Computed values

Calculations on Sc2Pd9Ga [P4/mmm, tetragonal] with HISS yield a unit cell volume (Z = 1) of 184.9 Å³. With DFT (r2SCAN), we obtain for ErPt5Ga2 [I4/mmm, tetragonal] a unit cell volume of 252.3 Å³, a number of formula units Z of 2 and a volume per atom of 15.77 Å³. Calculations on HfGeSi4O12 [C2, monoclinic] with MACE-MPA-0+D3(BJ) (machine-learned potential) yield a unit cell volume of 502.8 Å³, a number of formula units Z of 2 and a volume per atom of 13.97 Å³. Calculations on NaCl-type lutetium monosulfide with DFT-PBEsol yield a unit cell volume (Z = 4) of 150.1 Å³. Calculations on SmN [Fm-3m] with DFT-PBEsol yield a volume of the conventional unit cell (Z = 4) of 121.9 Å³. With r2SCAN+rVV10, we obtain for LiMg2RuH7 [P63/mmc, hexagonal] a cell volume V (Z = 2) of 199.1 Å³. With TM, we obtain for Zr2WGe6 [C222] (remark: doubtful: the cell isn't fully relaxed) a unit cell volume of 297.9 Å³, a number of atoms in the cell of 18 and a volume per atom of 16.55 Å³. With DFT (LDA), we obtain for Ge3Si [P-3m1] a volume of the conventional unit cell (8 atoms) of 175.0 Å³ and a volume per atom of 21.87 Å³. Calculations on TaNbP2 [Pmm2, orthorhombic] with PET-OMAD-S (machine-learned potential) yield a cell volume V of 124.1 Å³, a number of formula units Z of 2 and a volume per atom of 15.51 Å³. With HSE12s, we obtain for Li5Sc3 [Cmmm, orthorhombic] a cell volume V (16 atoms) of 346.1 Å³ and a volume per atom of 21.63 Å³. With PET-OMat-S (machine-learned potential), we obtain for ordered AuTe0.25Se0.25S1.5 [P1, triclinic] (remark: doubtful: it relaxed to a cell whose proportions differ from the given one's by over 8%) a unit cell volume of 329.7 Å³ and a number of atoms in the cell of 12. With HSE06+D3, we obtain for Bi2SiS4 [R-3m, rhombohedral] a unit-cell volume (hexagonal axes, 21 atoms) of 471.4 Å³. With r2SCAN+D3(BJ), we obtain for In2Sb2S3Te3 [R-3m, rhombohedral] a unit cell volume (hexagonal axes) of 809.6 Å³ and a number of formula units Z of 3. Calculations on MgGa3 [Pm-3m, cubic] with DFT (r2SCAN) yield a volume of the conventional unit cell of 71.16 Å³ and a number of formula units Z of 1. With DFT (r2SCAN), we obtain for Na2ZrMo3O12 [C2/c, monoclinic] a volume of the conventional unit cell of 897.8 Å³, a number of formula units Z of 4 and a volume per atom of 12.47 Å³. With DFT-PBE, we obtain for Cs2HgSn3Se8 [P212121, orthorhombic] a unit cell volume (56 atoms) of 2116 Å³ and a volume per atom of 37.78 Å³. With MACE-MPA-0 (machine-learned potential), we obtain for SrTeO4 [Pbcn] a volume of the conventional unit cell of 383.5 Å³, a number of formula units Z of 4 and a volume per atom of 15.98 Å³. Calculations on W3Hg [Pm-3n] with SevenNet-0 (machine-learned potential) yield a unit-cell volume (Z = 2) of 134.3 Å³. With DFT (r2SCAN), we obtain for NbZrTi2Si8 [Amm2, orthorhombic] a unit cell volume (24 atoms) of 359.3 Å³. With PET-OMat-S (machine-learned potential), we obtain for InGa3P2Bi2 [Amm2, orthorhombic] a conventional cell volume of 452.8 Å³, a number of formula units Z of 2 and a volume per atom of 28.30 Å³. With DFT (r2SCAN), we obtain for La3Cu3Sb4 [I-43d] a unit cell volume (40 atoms) of 966.5 Å³ and a volume per atom of 24.16 Å³. Calculations on Ca2AgBi [P21/m, monoclinic] with r2SCAN+rVV10 yield a volume of the conventional unit cell of 229.7 Å³ and a number of atoms in the cell of 8. Calculations on magnesium orthovanadate (Mg3V2O8) [P4332, cubic] with r2SCAN+U yield a volume of the unit cell (Z = 4) of 573.6 Å³. With PET-MAD-S 1.6 (machine-learned potential), we obtain for CsNaAg2Se2 [P-3m1, trigonal] a cell volume V of 162.8 Å³ and a number of formula units Z of 1.